Compound, Space group, Functional, Result
In6WO12, "R-3, no. 148", r2SCAN, conventional cell volume (hexagonal axes) 702.2 Å³; number of formula units Z 3; volume per atom 12.32 Å³
Y3Zn3Si2, "Cmcm, no. 63", r2SCAN, conventional cell volume (Z = 4) 666.9 Å³
La2PtSnO6, R-3, PBEsol, "conventional cell volume (hexagonal axes, 30 atoms) 407.8 Å³; volume per atom 13.59 Å³"
Pt3Zn2, "P-3m1, no. 164", r2SCAN, conventional cell volume (5 atoms) 77.50 Å³
BaLaIr2Ge2, "P4mm, no. 99", BEEF-vdW, conventional cell volume 145.6 Å³; number of atoms in the cell 6
Zr4Co4Sb3As, "P-43m, no. 215", PET-OMat-S (machine-learned potential), conventional cell volume 220.3 Å³; number of formula units Z 1; volume per atom 18.36 Å³
Sr2AlInBi4, "Pmma, no. 51", PBEsol, conventional cell volume 467.3 Å³; number of formula units Z 2
InGaN2, "Pmc21, no. 26", PET-OMat-S+D3(BJ) (machine-learned potential), conventional cell volume 108.0 Å³; number of formula units Z 2; volume per atom 13.50 Å³
TaMo2, "I4/mmm, no. 139", r2SCAN, conventional cell volume 97.92 Å³; number of formula units Z 2
MgAu8, C2/m, r2SCAN, conventional cell volume (36 atoms) 629.3 Å³
Ga3AlO6, R3, PET-OMat-S (machine-learned potential), conventional cell volume (hexagonal axes) 292.3 Å³; number of formula units Z 3
CsVHP3O10, "C2/c, no. 15", r2SCAN+U, conventional cell volume (64 atoms) 900.5 Å³; volume per atom 14.07 Å³